Formula & Symmetry & System & Functional & (1+/0) donor level above the valence band [eV] & (1+/0) donor level below the conduction band [eV] \\
\hline
CdIn2GeAs4 & I-42m & O on As's site & r2SCAN+rVV10 with HSE06 band edges & 0.46 & 0.00 \\